Calculated properties

compound, space group, system, theory, K0 [GPa]
Y6PdIn2, P-62m, -, MACE-MPA-0 (machine-learned potential), 42
Al2GeNiO6, R3, -, r2SCAN+U, 238
Ba3Cl2In2O5, I4/mmm, -, r2SCAN, 73
Bi5La3Y, P6_3/mcm, -, r2SCAN+rVV10, 58
Ce2K2NpS6, C2/m, -, r2SCAN+rVV10, 34
AlCa2Ir, R3m, -, r2SCAN+rVV10, 34
BaNaSn2, Amm2, -, r2SCAN+rVV10, 27
TiMnFe4, F-43m, -, r2SCAN, 155
spinel Al2CdO4, -, at 4 GPa, HSE06, 213
As4Cd2PbSi, I-42m, -, PET-MAD-S 1.6 (machine-learned potential), 56
HgSSe2Zn2, P3m1, -, PBEsol, 62
BiIn2O6Zn, R3, -, r2SCAN, 154
AlCoHfRh, F-43m, -, r2SCAN, 183
Ge2NNi2Sr2, C2/m, -, r2SCAN, 62
CrB-type AlHf, -, -, r2SCAN, 124
PdY2Zn, P4/mmm, -, r2SCAN, 80